Boltzmann equation in the hybrid HSE06 gives Nb2O5 (C2) (remark: relaxed again into space group C2/m, with a volume 57% larger than its try's) a proportion of lattice thermal conductivity due to interband phonon tunnelling at 300 K (Boltzmann transport, HSE06) of 15.74 %, a lattice thermal conductivity anisotropy ratio κ_max/κ_min at 300 K (BTE, HSE06) of 2.35, a lowest principal lattice thermal conductivity κ_lat at T = 300 K with the HSE06 hybrid functional of 1.80 W m-1 K-1, a phonon ⟨Γ/ω⟩ at 300 K (HSE06, BTE) of 7.07 % and an average κL at 300 K (HSE06, BTE) of 3.41 W m-1 K-1. In experiments on Nb2O5 (amorphous), the thermal conductivity is 1 W/(m K) (film, 298 K, before heating, picosecond thermoreflectance). Boltzmann equation in the hybrid HSE06 gives TiSn2O6 (P4_2/mnm, tetragonal) a proportion of lattice thermal conductivity due to interband phonon tunnelling at 300 K (Boltzmann transport, HSE06) of 2.73 %, a lattice thermal conductivity anisotropy ratio κ_max/κ_min at 300 K (BTE, HSE06) of 1.22, a lowest principal lattice thermal conductivity (LTC) at 300 K from an HSE06 phonon BTE calculation of 17.16 W m-1 K-1, a mean fractional phonon linewidth ⟨Γ/ω⟩ at T = 300 K from HSE06 of 1.5 % and a κl,avg (HSE06, T = 300 K) of 18.42 W m-1 K-1.